First-principles data

When B2 RhSc is calculated with r2SCAN, the elastic constant (C11) is 252 GPa, the elastic constant (C12) is 101 GPa and the elastic constant (C44) is 58.7 GPa.
We ran r2SCAN on BCeCo<sub>4</sub> (11-22) (space group #191) and found that its surface energy is 1.9 J/m².
When BaInAmO4 (space group P21/c) is calculated with r2SCAN, the magnetisation is 0.63 T.
When alpha-dizinc pyrophosphate (space group #15) is calculated with HSE06, the calculated least direct gap is 6.09 eV and the calculated band gap with spin-orbit coupling is 5.94 eV.
We ran r2SCAN+rVV10 on PtC<sub>4</sub>N<sub>2</sub>H<sub>16</sub>Cl<sub>6</sub> (space group #71) and found that its energy of formation is -0.5 eV per atom.
When Ru incorporated on the W sublattice (Ru<sub>W</sub>) in tungsten digermanide (space group #139) (1 in 9) is calculated with BLYP, the density of states within about 0.4 eV of the Fermi level is 0.298 states/eV per atom.
When GeLuRu (space group #62) is calculated with r2SCAN, the nearest neighbours (Ru–Ge) is 2.50 Å and the nearest neighbours (Lu–Ru) is 2.89 Å.
We ran GFN1-xTB (tight binding) on Cu2CdI4 (space group P-42m) (remark: without LO-TO splitting) and found that its top optical phonon is 185 cm⁻¹.
When Cs2SrEuSb2 (space group P-4m2) is calculated with r2SCAN+rVV10, the mean Bader basin volume (Cs) is 45.8 Å³, the mean Bader basin volume (Sr) is 23.0 Å³, the mean Bader basin volume (Eu) is 26.4 Å³ and the mean Bader basin volume (Sb) is 66.4 Å³.
We ran MACE-MPA-0 (machine-learned potential) on indium orthoarsenate (space group #88) and found that its lowest optical phonon at the zone centre (negative if imaginary) is 109.0 cm⁻¹.
When IrSiY (space group #14) is calculated with r2SCAN, the states at Fermi level with spin-orbit coupling is 0.27 per eV per atom and the cohesive energy with spin-orbit coupling is 6.15 eV/atom.
When Ca<sub>3</sub>S<sub>7</sub>Sn<sub>2</sub> (space group #173) is calculated with r2SCAN+rVV10, the mean Bader charge (Ca) is 1.55 e, the mean Bader charge (Sn) is 1.66 e and the mean Bader charge (S) is -1.14 e.
We ran r2SCAN on NaSrLaH6 (space group P3) and found that its nearest neighbours (Na–H) is 2.35 Å, its nearest neighbours (La–H) is 2.38 Å and its nearest neighbours (Sr–H) is 2.49 Å.
When RhSbAs (space group P21/c) is calculated with r2SCAN+rVV10, the net moment is 0.0 μB per atom.
When Al<sub>3</sub>RhSr (space group #129) is calculated with r2SCAN, the states at the Fermi level per eV per atom of its element (Sr 4d) is 0.30, the states at the Fermi level per eV per atom of its element (Rh 4d) is 0.97 and the states at the Fermi level per eV per atom of its element (Al 3p) is 0.25.
When cristobalite-like boron orthophosphate is calculated with r2SCAN, the elastic constant (C16) is 0.1 GPa.
When the H interstitial (H<sub>i</sub>) in sulvanite-type copper tantalum telluride is calculated with r2SCAN+rVV10 with HSE06 band edges, the transition level above valence band (+1/0) is 0.52 eV, the transition level below conduction band (+1/0) is 1.19 eV, the transition level above valence band (0/-1) is 0.90 eV and the transition level below conduction band (0/-1) is 0.82 eV.
We ran r2SCAN on the 119Sn Mössbauer spectrum of Ba2Zn4Ga3Sn (space group P-4m2) and found that its isomer shift against CaSnO3 or SnO2 (Sn) is 2.09 mm/s, its quadrupole splitting (Sn) is 1.29 mm/s, its field gradient Vzz (Sn) is -15.5 ×10²¹ V/m² and its field gradient's asymmetry (Sn) is 0.00.
When Cs3CdGaO4 (space group P212121) (temperature: 300) is calculated with Boltzmann equation in r2SCAN, the mean lattice thermal conductivity at 300 K by the Boltzmann equation in r2SCAN is 0.69 W/(m K), the lattice thermal conductivity in its worst direction at 300 K by the Boltzmann equation in r2SCAN is 0.49 W/(m K), the ratio of the best direction's lattice thermal conductivity to the worst's at 300 K by the Boltzmann equation in r2SCAN is 2.22, the mean width of the phonons, as a share of their frequency, in r2SCAN at 300 K is 5.7 % and the share of the lattice thermal conductivity that is tunnelling between modes in r2SCAN at 300 K is 44 %.
We ran r2SCAN on AsSSb<sub>2</sub>Sc<sub>4</sub> (space group #10) and found that its volume is 22 Å³ per atom.
When IrNiRh<sub>2</sub> (space group #139) is calculated with r2SCAN, the unscreened plasma energy of free electrons is 4.79 eV, the least unscreened plasma energy over polarisations is 3.72 eV, the plasmonic quality −ε1/ε2 at 633 nm is 0.81, the sunlight absorbed by an opaque piece is 21 %, the daylight through a 10 nm film is 9 % and the width of hyperbolic range is 0.00 eV.
We ran HSE06 on GaO<sub>8</sub>Sb<sub>2</sub>Tl (space group #65) and found that its calculated least direct gap is 2.13 eV, its calculated band gap with spin-orbit coupling is 2.10 eV and its calculated least direct gap with spin-orbit coupling is 2.15 eV.
When B<sub>2</sub>Fe<sub>3</sub>Sc (space group #191) is calculated with r2SCAN, the reflectance (450 nm) is 48 %, the reflectance (550 nm) is 57 %, the reflectance (633 nm) is 58 % and the reflectance (650 nm) is 59 %.
When Be<sub>3</sub>NiO (space group #115) is calculated with r2SCAN, the net moment is 0.0 μB per atom.
When lithium iron(III) diphosphate (space group #4) is calculated with r2SCAN+U shifted to the HSE06 gap, the refractive index at long wavelengths is 1.69, the electronic permittivity is 2.85, the refractive index at 589 nm is 1.72, the birefringence at long wavelengths is 0.037, the birefringence at 589 nm is 0.044 and the Abbe number is 27.
When an O self-interstitial (O<sub>i</sub>) in Ca<sub>2</sub>O<sub>3</sub>Sr (space group #164) is calculated with r2SCAN with HSE06 band edges, the zero phonon line (hole capture at charge -2) is 2.83 eV, the relaxation energy (hole capture at charge -2) is 1.23 eV, the mean phonon energy (hole capture at charge -2) is 36 meV, the lower bound on the Huang Rhys factor (hole capture at charge -2) is 34.1, the classical barrier to nonradiative capture (hole capture at charge -2) is 0.53 eV and the emission peak if radiative (hole capture at charge -2) is 1.61 eV.
We ran Stillinger-Weber (force field) on Hg<sub>3</sub>S<sub>2</sub>Se<sub>2</sub>Te<sub>2</sub>Zn<sub>3</sub> (space group #8) and found that its bulk modulus is 65 GPa.
When MgZr3Zn2 (space group P4/mmm) is calculated with r2SCAN, the absorption of a small sphere in water (400 to 700 nm) is 13 μm²/μm³ and the absorption of a small sphere in water (700 to 1350 nm) is 4.3 μm²/μm³.
When Co<sub>3</sub>Rh<sub>2</sub> (space group #139) is calculated with MACE-MPA-0 (machine-learned potential), the elastic constant C44 is 152.5 GPa, the Poisson's ratio (Hill average) is 0.299, the longitudinal speed of sound in a polycrystal is 6.007 km/s, the transverse speed of sound in a polycrystal is 3.214 km/s and the elastic Debye temperature is 461.4 K.
We ran PBEsol on AuNi<sub>2</sub>Pd<sub>6</sub>Sn<sub>3</sub> (space group #12) and found that its energy of formation is -0.4 eV per atom.
When B<sub>2</sub>CdO<sub>5</sub>Sr (space group #15) is calculated with r2SCAN, the static permittivity is 9.
We ran r2SCAN+U on BaFeO<sub>3</sub> (space group #63) and found that its energy above hull is 88 meV/atom and its density is 5.94 g/cm³. In the lab, BaFeO3 (perovskite type) shows a density of 6.303 g/cm³ (X-ray cell volume).